Computed values

When La₂Ca₃Ge₃O₁₂ in No. 230 is calculated with r2SCAN meta-GGA, the magnetic moment is 0.00 μB per formula unit.
When WRu₂O₇ in No. 14 is calculated with r2SCAN+rVV10, the magnetic moment is 0.00 μB per formula unit.
We ran r2SCAN meta-GGA on Cu₂SmSi₂ in No. 139 (remark: 4f moments left out) and found that its magnetic moment is 0.00 μB per formula unit.
We ran DFT-LDA on VCrNbC3 in C2 and found that its magnetic moment is 0.33 μB per formula unit.
When RhHfO₅B in No. 2 is calculated with r2SCAN meta-GGA, the magnetic moment is 0.00 μB per formula unit.
When CoMn₃Pr₂Si₄ in No. 115 is calculated with r2SCAN meta-GGA (remark: 4f moments left out), the magnetic moment is 4.26 μB per formula unit.
We ran r2SCAN meta-GGA on CuZn3InS5 in C2221 and found that its magnetic moment is 0.00 μB per formula unit.
When Be₂Li₃I₇ in No. 5 is calculated with r2SCAN meta-GGA, the magnetic moment is 0.00 μB per formula unit.